Calculated properties

vdW-DF3-opt2 predicts that monoclinic Br2LaS2Sb in P2_1/c has a unit-cell volume (48 atoms) of 1328 Å³.
GGA-PBEsol predicts that HfZr2O6 in P-3m1 has a unit-cell volume of 96.67 Å³ and a number of formula units Z of 1.
r²SCAN predicts that tetragonal Fe4Si7Ta4 in I4/mmm has a unit-cell volume (60 atoms) of 784.2 Å³.
r²SCAN+U predicts that monoclinic AlF7Mn in C2 has a unit-cell volume of 390.6 Å³ and a number of formula units Z of 4.
SCAN predicts that rorisite (CaClF) has a unit-cell volume (6 atoms) of 102.2 Å³.
PBEsol+D3(BJ) predicts that Rb2KAsCl5F in I4mm has a unit-cell volume of 539.4 Å³ and a number of atoms in the cell of 20.
GGA-PBEsol predicts that orthorhombic C6Hf6MoN2Ti in Imm2 has a unit-cell volume (32 atoms) of 366.5 Å³.
GGA-PBEsol predicts that tetragonal Co2NbSi4Ta in P-4m2 has a unit-cell volume of 104.6 Å³, a number of formula units Z of 1 and a volume per atom of 13.08 Å³.
r²SCAN predicts that CrV3S6 in P-1 has a unit-cell volume (10 atoms) of 170.0 Å³.
BEEF-vdW gives monoclinic RuTa5 in C2/m a unit-cell volume (Z = 2) of 209.6 Å³.
MACE-MPA-0 (machine-learned potential) gives tetragonal AsGeNiZr in P4/nmm a unit-cell volume (8 atoms) of 130.3 Å³.
GGA-PBEsol gives Rh3Cd2Sn in P-3m1 a unit-cell volume of 95.88 Å³, a number of formula units Z of 1 and a volume per atom of 15.98 Å³.
r²SCAN gives YAc2RhO7 in Cmcm a unit-cell volume of 637.1 Å³ and a number of formula units Z of 4.
LDA predicts that rock-salt OSr has a unit-cell volume of 131.0 Å³, a number of formula units Z of 4 and a volume per atom of 16.38 Å³.
PET-OMat-S (machine-learned potential) predicts that B2NP in P3m1 has a unit-cell volume (4 atoms) of 35.21 Å³.
HSE06 predicts that cubic BaH6OsSr in F-43m has a unit-cell volume of 481.9 Å³ and a number of formula units Z of 4.
r²SCAN+rVV10 predicts that trigonal Se6TaTiZr in P3m1 has a unit-cell volume of 208.5 Å³ and a number of formula units Z of 1.
r²SCAN gives monoclinic Ba3Ga2Pt7 in C2/m a unit-cell volume (24 atoms) of 489.8 Å³.
MACE-MPA-0 (machine-learned potential) predicts that monoclinic CaMg2O6W in P2_1/c has a unit-cell volume of 240.0 Å³ and a number of formula units Z of 2.
HSE06+D3 gives Na2SnSe3 in P21/c a unit-cell volume of 611.5 Å³ and a number of formula units Z of 4.
r²SCAN+rVV10 predicts that hexagonal Hf2N2Po in P6_3/mmc has a unit-cell volume of 168.2 Å³ and a number of formula units Z of 2.
HSE06 gives cubic Fe5Hf in F-43m a unit-cell volume (24 atoms) of 332.7 Å³ and a volume per atom of 13.86 Å³.
r²SCAN predicts that trigonal AgS2Y in P3m1 has a unit-cell volume (4 atoms) of 93.44 Å³.
GGA-PBE predicts that monoclinic CN5Nb3Ta3 in Cm has a unit-cell volume of 260.8 Å³ and a number of formula units Z of 2.